compound & symmetry & case & method & result \\
\hline
tetragonal CCuIrY$_2$ & P4/mmm & - & PET-OMat-S (machine-learned potential) & lowest optical-branch frequency at the BZ center (negative for an imaginary mode) 44.85 cm⁻¹ \\
LaAu2Ga2 & I4/mmm & - & PET-OMat-S (machine-learned potential) & lowest optical-branch frequency at the BZ center (negative for an imaginary mode) 19.91 cm⁻¹ \\
rhombohedral ordered CaTe$_{0.25}$Se$_{0.75}$ & R-3m & - & optB88-vdW & lowest optical-branch frequency at the BZ center (negative for an imaginary mode) 67.99 cm⁻¹ \\
tetragonal Fe$_4$Ga$_3$Ge & P4/mmm & - & PBEsol & lowest optical-branch frequency at the BZ center (negative for an imaginary mode) 84.71 cm⁻¹ \\
triclinic C$_4$H$_6$Cl$_{10}$Sn$_4$ & P-1 & - & PET-MAD-S 1.6+D3(BJ) (machine-learned potential) & lowest optical-branch frequency at the BZ center (negative for an imaginary mode) 33.72 cm⁻¹ \\
monoclinic Li$_2$STe$_3$Tl$_2$ & C2 & ε$_{biax}$ = +1% in the (001) plane & HSE06 & lowest optical-branch frequency at the BZ center (negative for an imaginary mode) 42.70 cm⁻¹ \\
rhombohedral ordered AlP$_{0.8}$Sb$_{0.2}$ & R3m & - & r²SCAN & lowest optical-branch frequency at the BZ center (negative for an imaginary mode) 53.39 cm⁻¹; Tr(κ$_L$)/3 at 300 K 36.41 W/(m K); 300 K lattice thermal conductivity (LTC) transverse to the c axis 48.37 W/(m K); average κ$_L$ at 300 K (isotopically pure) 36.71 W/(m K) \\
chalcopyrite CuInS2 & I-42d & - & r²SCAN & lowest optical-branch frequency at the BZ center (negative for an imaginary mode) 71.94 cm⁻¹ \\
rhombohedral AgBa$_2$Cu & R3m & ε$_{biax}$ = -3% in the (11-20) plane & MACE-MPA-0 (machine-learned potential) & lowest optical-branch frequency at the BZ center (negative for an imaginary mode) 50.79 cm⁻¹ \\
orthorhombic GaTaV & Imma & - & MACE-MPA-0 (machine-learned potential) & lowest optical-branch frequency at the BZ center (negative for an imaginary mode) 87.38 cm⁻¹ \\
TiNbVBi & I4/mmm & +1% biaxial strain in the (100) plane, other dimensions held & PET-OMAD-S (machine-learned potential) & lowest optical-branch frequency at the BZ center (negative for an imaginary mode) 55.69 cm⁻¹ \\
hexagonal MgRh$_5$ & P-62m & - & HSE06 & lowest optical-branch frequency at the BZ center (negative for an imaginary mode) 118.0 cm⁻¹ \\